ScTi3Ga4 in Pmma was studied in DFT-r2SCAN, where its total spin moment per formula unit equals 2.26 μB. Within DFT-PBEsol, TiCoAgCu in F-43m (remark: another spin order may be lower) is found to have a total spin moment per formula unit of 0.66 μB. BaCoAuP in P4/nmm was studied in DFT-r2SCAN, where its total spin moment per formula unit equals 0.55 μB. Sr2BiScO6 in R-3 was studied in DFT-r2SCAN, where its total spin moment per formula unit equals 0.00 μB. Within r²SCAN+rVV10, K2CuGaP2 in Ibam is found to have a total spin moment per formula unit of 0.00 μB. Ni4AuIn in F-43m was studied in DFT-r2SCAN, where its total spin moment per formula unit equals 1.58 μB. BiGa2O5 in Pc was studied in r²SCAN+rVV10, where its total spin moment per formula unit equals 0.00 μB. TiRu4Al3 in I4/mmm was studied in DFT-r2SCAN, where its total spin moment per formula unit equals 0.00 μB.